With r2SCAN+rVV10, we obtain for Ba2SrAgAsTe2 in P63/mmc a magnetic moment of 0.00 μB/formula unit.

With DFT-r2SCAN, we obtain for SrCr₆S₈ in R-3 a total spin moment of 0.00 μB per formula unit.

With HSE06+D3, we obtain for NiO in Fm-3m (remark: D3 may have made this false; in its own antiferromagnetic order) a total magnetic moment of 0.00 μB/formula unit.

Calculations on Rb₃Ba₂ReO₄(AsO₄)₂ in I4₁/acd with r2SCAN0 yield a net moment of 0.00 μB/formula unit.

Calculations on Ba₃Te₂Cl in I4/mmm with r2SCAN+rVV10 yield a magnetic moment of 0.00 μB/formula unit.

Calculations on Mn₂SiGe in P2₁ with DFT-PBEsol yield a net moment of 2.00 μB/formula unit.

With DFT-r2SCAN, we obtain for Co₄RuAl in C2/m a total magnetic moment of 8.48 μB/formula unit.

Calculations on KBaBiHfO₆ in F-43m with DFT-r2SCAN yield a net magnetic moment of 0.00 μB per formula unit.

With r2SCAN+rVV10, we obtain for OsIr2 in P-3m1 a magnetic moment of 0.00 μB/formula unit.

Calculations on SrSc₃Mg₂ in P-6m2 with r2SCAN+rVV10 yield a net moment of 0.00 μB/formula unit.

Calculations on Ba₂CrTcO₆ in P6₃mc with r2SCAN+U yield a magnetic moment of 1.0 μB/formula unit.

With r2SCAN+rVV10, we obtain for BaPr₅P₄ in R-3m (remark: 4f moments left out) a total spin moment of 0.00 μB/formula unit.

With r2SCAN+rVV10, we obtain for Fr₂ThI₄Br₂ in I4/mmm a magnetic moment of 0.00 μB per formula unit.

With WC, we obtain for Ca₂ScRuO₆ in Fm-3m (remark: not the ground state) a magnetic moment of 2.13 μB/formula unit.

With DFT-r2SCAN, we obtain for CuMn2O4 in Imma a magnetic moment of 3.00 μB per formula unit.

Calculations on PrPaO₄ in P4/mmm with DFT-r2SCAN (remark: 4f moments left out) yield a net magnetisation of 0.00 μB per formula unit.